Simulation summary

Crystal	Symmetry	Theory	Photon energy of the first optically allowed exciton resonance [eV]	BSE refractive index at 589 nm
FeC6Si2N6	P-3m1	HSE06+BSE	3.535	2.201